Calculated properties

r2SCAN+rVV10 with HSE06 band edges predicts that a substitutional vanadium impurity at the Sn site in SnAg$_2$TeSe$_2$ [Cmc2$_1$] (Δμ at the growth limit of lowest defect ΔH$_f$) has a formation energy with Fermi level at valence band top (charge +1) of 0.84 eV, a formation energy with Fermi level at valence band top (charge 0) of 0.73 eV and a formation energy with Fermi level at valence band top (charge -1) of 1.42 eV.
r2SCAN predicts that PdCoMn$_2$ [P4/mmm] has a log moment slope with log volume of 0.26 and a hydrostatic bulk modulus of 157 GPa.
r2SCAN gives AlCu$_3$Y$_2$Ge$_4$ [P-4m2] a states at the Fermi level per eV per atom of its element (Y 4d) of 0.19, a states at the Fermi level per eV per atom of its element (Cu 3d) of 0.043, a states at the Fermi level per eV per atom of its element (Al 3p) of 0.034, a states at the Fermi level per eV per atom of its element (Ge 4s) of 0.020 and a states at the Fermi level per eV per atom of its element (Ge 4p) of 0.11.
HSE06 predicts that a neutral O interstitial in UWB4 [Cmmm] (24-atom cell, from the pure elements) (remark: doubtful: it includes the strain energy of another functional's geometry) has a formation energy of 0.13 eV.